Crystal  Space group  System  Method  Result
cubic V3Si  -  -  PBEsol+DMFT  largest screened d-shell local moment in the paramagnetic phase 0.285 μ_B; maximum short-time (τ = 0) d-shell moment 1.873 μ_B; mass enhancement factor 1.298
Co3Pt2Mn  C2/m  [010] axis strained by +1.5%, remaining dimensions unchanged  PBEsol+DMFT  largest screened d-shell local moment in the paramagnetic phase 3.340 μ_B; maximum short-time (τ = 0) d-shell moment 3.563 μ_B